Q: What does r²SCAN give for Y3TcRuSi3 [Cmc21]?
A: The E_f is -0.84 eV per atom.

Q: What does r²SCAN give for Ti4Fe3CoH [I4mm]?
A: The E_f is -0.26 eV per atom.

Task: estimate the PET-MAD-S 1.6+D3(BJ) (machine-learned potential) result for ZnGeN2 [R-3m].
Answer: E_f 0.01 eV per atom

Task: estimate the r2SCAN+rVV10 result for SrZnSiTe₄ [No. 23].
Answer: E_f -0.75 eV per atom

Task: estimate the r²SCAN result for LiNiBC [No. 129].
Answer: E_f 0.47 eV per atom

Task: estimate the GGA-PBE result for LiMgPdSn [No. 216].
Answer: E_f -0.58 eV per atom

Q: What does r²SCAN give for MgZrIn₃ [No. 123]?
A: The E_f is -0.27 eV per atom.

Q: What does PET-OMat-S (machine-learned potential) give for Mo₃Ru₂Al [No. 123]?
A: The E_f is -0.03 eV per atom.

Q: What does GGA-PBEsol give for In₂ScN₃ [No. 164]?
A: The E_f is -0.60 eV per atom.

Task: estimate the r²SCAN result for LiZnGe [No. 216].
Answer: E_f -0.16 eV per atom

Q: What does r²SCAN give for In₃SbAs₂ [No. 44]?
A: The E_f is -0.33 eV per atom.

Task: estimate the r²SCAN result for LuTl₂ [No. 65].
Answer: E_f -0.24 eV per atom